First-principles data

## amorphous Nb0.8Hf0.2O2.4 on InAs
r2SCAN with hybrid band edges results
remark: a learned potential made the glass; this method failed its lab check
electron barrier: 2.033 eV
hole barrier: 2.87 eV